[r2SCAN] SrPd2Si2 (I4/mmm): elastic shear modulus = 47.1 GPa, Young's modulus E = 122 GPa, transverse contraction ratio = 0.30, crystallographic density Dx = 6.40 g cm⁻³, inverse volume compressibility = 100 GPa, elastic anisotropy index Aᵁ = 0.27
[r2SCAN] Tb2Ni12As7 (P-6): elastic shear modulus = 53.9 GPa, Young's modulus E = 145 GPa, transverse contraction ratio = 0.35, crystallographic density Dx = 9.02 g cm⁻³, inverse volume compressibility = 160 GPa, elastic anisotropy index Aᵁ = 0.06